| Formula | Space group | Functional | Energy of Mn²⁺'s emission from r2SCAN+U [eV] |
|---|---|---|---|
| KCaCl3 | Cmcm | r2SCAN+U, scaled to measurement | 2.12 |
| ZnCa₄O₅ | I4, #79 | r2SCAN+U, scaled to measurement | 1.82 |